Task: estimate the r2SCAN result for Ni2Pd2Au (P4/mmm).
Answer: cell volume (Z = 2) 137.6 Å³

Task: estimate the PBE+D3(BJ) result for Mo3WS8 (Imm2).
Answer: unit cell volume 415.7 Å³, number of formula units Z 2 and volume per atom 17.32 Å³

Q: What does r2SCAN give for Zn3PbCd6S2Te8 (No. 1)?
A: The cell volume is 636.1 Å³, the number of formula units Z is 1 and the volume per atom is 31.80 Å³.

Q: What does PBEsol give for Cs2Au2Zn2Te3Se (No. 8)?
A: The volume of the conventional unit cell (20 atoms) is 641.8 Å³ and the volume per atom is 32.09 Å³.

Task: estimate the LDA result for TaWMo3P5 (No. 156).
Answer: unit cell volume (10 atoms) 142.6 Å³ and volume per atom 14.26 Å³

Q: What does r2SCAN give for GaSi5 (No. 36)?
A: The unit cell volume (144 atoms) is 2904 Å³.

Task: estimate the r2SCAN result for CaTi2O5 (No. 63).
Answer: unit cell volume (32 atoms) 402.9 Å³

Task: estimate the r2SCAN+rVV10 result for CuTa2Te4 (No. 6).
Answer: volume of the unit cell 169.5 Å³ and number of formula units Z 1